r2SCAN+rVV10 gives BaSrAuN (Cmcm) a centroid of the Ba-projected phonon DOS of 90 1/cm, a centroid of the Sr-projected phonon DOS of 133 1/cm, a centroid of the Au-projected phonon DOS of 48 1/cm and a centroid of the N-projected phonon DOS of 296 1/cm.

r2SCAN+U predicts that Mn$_{6}$OF$_{11}$ (C2) has a centroid of the Mn-projected phonon DOS of 210 1/cm, a centroid of the O-projected phonon DOS of 329 1/cm and a centroid of the F-projected phonon DOS of 257 1/cm.

r2SCAN+U gives Mg3MnO2(BO3)2 (C2/m) a centroid of the Mg-projected phonon DOS of 334 1/cm, a centroid of the Mn-projected phonon DOS of 337 1/cm, a centroid of the B-projected phonon DOS of 901 1/cm and a centroid of the O-projected phonon DOS of 514 1/cm.

r2SCAN+rVV10 gives CuOsCl$_{6}$ (C2/m) a centroid of the Cu-projected phonon DOS of 155 1/cm, a centroid of the Os-projected phonon DOS of 138 1/cm and a centroid of the Cl-projected phonon DOS of 199 1/cm.

r2SCAN predicts that YPS (Pnma) has a centroid of the Y-projected phonon DOS of 151 1/cm, a centroid of the P-projected phonon DOS of 268 1/cm and a centroid of the S-projected phonon DOS of 252 1/cm.

r2SCAN predicts that potassium iodate (R3c) has a centroid of the K-projected phonon DOS of 103 1/cm, a centroid of the I-projected phonon DOS of 196 1/cm and a centroid of the O-projected phonon DOS of 371 1/cm.

r2SCAN gives CuIn$_{2}$AsS$_{2}$ (I-4m2) a centroid of the Cu-projected phonon DOS of 97 1/cm, a centroid of the In-projected phonon DOS of 121 1/cm, a centroid of the As-projected phonon DOS of 178 1/cm and a centroid of the S-projected phonon DOS of 246 1/cm.

r2SCAN+U gives Mn3O4 (Pbcm) a centroid of the Mn-projected phonon DOS of 237 1/cm and a centroid of the O-projected phonon DOS of 415 1/cm.

r2SCAN+U predicts that tungsten dioxide (P4$_{2}$/mnm) has a mean vibrational frequency of 370 1/cm, a Debye temperature Θ$_{D}$ based on the mean phonon frequency ⟨ω⟩ of 710 K, a largest gap in the vibrational density of states (VDOS) of 0 1/cm, a zero-point vibrational energy of 68.8 meV atom⁻¹ and a constant-volume specific heat capacity at 298 K of 0.261 kJ/(kg K).

r2SCAN predicts that NiRhP (P4/nmm) has a centroid of the Ni-projected phonon DOS of 224 1/cm, a centroid of the Rh-projected phonon DOS of 152 1/cm and a centroid of the P-projected phonon DOS of 322 1/cm.

r2SCAN+U gives Bi$_{12}$MnO$_{20}$ (C2) a centroid of the Bi-projected phonon DOS of 104 1/cm, a centroid of the Mn-projected phonon DOS of 306 1/cm and a centroid of the O-projected phonon DOS of 359 1/cm.

r2SCAN gives K$_{3}$NaMo$_{2}$O$_{8}$ (C2/c) a centroid of the K-projected phonon DOS of 118 1/cm, a centroid of the Na-projected phonon DOS of 189 1/cm, a centroid of the Mo-projected phonon DOS of 289 1/cm and a centroid of the O-projected phonon DOS of 404 1/cm.

r2SCAN gives K$_{2}$ZnO$_{2}$ (Ibam) a centroid of the K-projected phonon DOS of 133 1/cm, a centroid of the Zn-projected phonon DOS of 182 1/cm and a centroid of the O-projected phonon DOS of 328 1/cm.

r2SCAN predicts that MgZn$_{2}$N$_{2}$ (P-3m1) has a centroid of the Mg-projected phonon DOS of 251 1/cm, a centroid of the Zn-projected phonon DOS of 176 1/cm and a centroid of the N-projected phonon DOS of 447 1/cm.

r2SCAN gives NaErO$_{2}$ (C2/c) a centroid of the Na-projected phonon DOS of 211 1/cm, a centroid of the Er-projected phonon DOS of 145 1/cm and a centroid of the O-projected phonon DOS of 390 1/cm.

r2SCAN predicts that Ca2MgTeO6 (P21/c) has a centroid of the Ca-projected phonon DOS of 215 1/cm, a centroid of the Mg-projected phonon DOS of 322 1/cm, a centroid of the Te-projected phonon DOS of 269 1/cm and a centroid of the O-projected phonon DOS of 443 1/cm.